DFT results

[r2SCAN] ZrTi2Ni3As (Pmm2): cell volume V (Z = 2) = 198.0 Å³
[r2SCAN] Ca2AsH (P4/nmm): unit cell volume = 159.1 Å³, number of formula units Z = 2, volume per atom = 19.89 Å³
[WC] thallium lead triiodide (Cmcm): unit cell volume (20 atoms) = 801.8 Å³
[r2SCAN] TiZrMo2Si2 (I4mm): unit cell volume = 196.3 Å³, number of atoms in the cell = 12
[r2SCAN+rVV10] arsenious sulfide (P63): unit cell volume (Z = 2) = 258.0 Å³
[r2SCAN] Mg3HgB6O13 (Cm): conventional cell volume = 1300 Å³, number of atoms in the cell = 138, volume per atom = 9.420 Å³
[r2SCAN] Cu2BeGeSe4 (I-42m): unit cell volume = 324.6 Å³, number of atoms in the cell = 16
[PBEsol] β-PtO2 (Pnnm): unit cell volume = 63.73 Å³, number of formula units Z = 2, volume per atom = 10.62 Å³